cubic Au7Fe [Im-3m, cubic] by PBEsol (remark: another spin order may be lower) -> total spin moment 3.24 μB/formula unit
tetragonal PtRhKSb2 [P4/nmm, tetragonal] by r²SCAN -> total spin moment 0.00 μB/formula unit
orthorhombic Er4GeTe3 [Cmmm, orthorhombic] by r2SCAN+rVV10 (remark: 4f moments left out) -> total spin moment 0.00 μB/formula unit
Co2Mn(PO4)2 [P21/c] by r2SCAN+U -> total spin moment 0.00 μB/formula unit